Crystal; Space group; Functional; Remark; Result
AlCd; P6_3/mmc, hexagonal; r2SCAN+rVV10; -; "energy above competing phases 68 meV/atom; states at Fermi level 0.30 per eV per atom"
Bi2Hg; P-3m1, trigonal; r2SCAN+rVV10; with spin-orbit coupling; energy above competing phases 61 meV/atom